Calculated properties

We ran r2SCAN+rVV10 on CsKGeSeS$_2$ in C2/m and found that its VB1–VB2 splitting is 0.06 eV.

We ran r2SCAN+rVV10 on Tl$_4$Nb$_2$S$_{11}$ in P$\bar{1}$ and found that its VB1–VB2 splitting is 0.05 eV.

When LiBaBS$_3$ in P2$_1$/c is calculated with r²SCAN, the VB1–VB2 splitting is 0.09 eV.

When Li$_3$Zn(CO$_3$)(PO$_4$) in P2$_1$ is calculated with r²SCAN, the VB1–VB2 splitting is 0.00 eV.

We ran r²SCAN on Rb$_2$MgHF$_3$ in Immm and found that its VB1–VB2 splitting is 2.65 eV.

We ran r2SCAN+rVV10 on Cs$_3$Hg$_2$Br$_5$Cl$_2$ in I4/mmm and found that its VB1–VB2 splitting is 0.00 eV.

When Tl$_2$TeI$_2$Br$_4$ in I4/m is calculated with r2SCAN+rVV10, the VB1–VB2 splitting is 0.59 eV.

We ran r²SCAN on Na2GeTeO6 in P-31c and found that its VB1–VB2 splitting is 0.00 eV.

We ran r2SCAN+rVV10 on C$_2$H$_3$N$_3$S in P2$_1$/c and found that its VB1–VB2 splitting is 0.00 eV.

When NaBeBO$_3$ in P$\bar{1}$ is calculated with r²SCAN, the VB1–VB2 splitting is 0.12 eV.

When CsCdAsO4 in R-3 is calculated with r²SCAN, the VB1–VB2 splitting is 0.05 eV.

We ran r²SCAN on K$_3$Y(PO$_4$)$_2$ in P$\bar{3}$m1 and found that its VB1–VB2 splitting is 0.00 eV.

We ran r²SCAN on Rh2O3 in Pbca and found that its VB1–VB2 splitting is 0.00 eV.

We ran r2SCAN+rVV10 on PdIn10S10 in Pbam and found that its VB1–VB2 splitting is 0.00 eV.

When SrCa$_2$Cl$_6$ in P$\bar{3}$1m is calculated with r2SCAN+rVV10, the VB1–VB2 splitting is 0.10 eV.

When RbCdAs in P6$_3$/mmc is calculated with r2SCAN+rVV10, the VB1–VB2 splitting is 0.00 eV.

We ran r²SCAN on CuAlTeS in I2$_1$2$_1$2$_1$ and found that its VB1–VB2 splitting is 0.07 eV.

We ran r2SCAN+rVV10 on Ca$_3$SnSe$_4$ in P4/mmm and found that its VB1–VB2 splitting is 2.35 eV.

We ran r²SCAN on BaV2O5(SeO3) in Pnma and found that its VB1–VB2 splitting is 0.00 eV.

We ran r²SCAN on BeAlH$_5$ in P2$_1$ and found that its VB1–VB2 splitting is 0.39 eV.

When KBaRhF6 in F-43m is calculated with r²SCAN, the VB1–VB2 splitting is 0.00 eV.

We ran r²SCAN on CaHf7O15 in P-1 and found that its VB1–VB2 splitting is 0.00 eV.

When Al(SO$_4$)F in C2/c is calculated with r²SCAN, the VB1–VB2 splitting is 0.15 eV.

When SrTa$_2$O$_6$ in P$\bar{3}$1m is calculated with r²SCAN, the VB1–VB2 splitting is 0.02 eV.